First-principles data

compound  space group  method  result
In$_4$NPSb$_2$  #38  DFT-LDA  unit-cell volume 416.5 Å³; number of atoms in the cell 16
Eu$_2$F$_3$H  #129  r²SCAN  cell volume 191.8 Å³; number of atoms in the cell 12
Cu$_3$Mg$_3$Ni$_2$Sb$_5$Sc$_2$  #44  r²SCAN  cell volume (Z = 2) 577.2 Å³; volume per atom 19.24 Å³
W-Al compound WAl$_3$  #69  r²SCAN  unit-cell volume (Z = 4) 238.8 Å³; volume per atom 14.93 Å³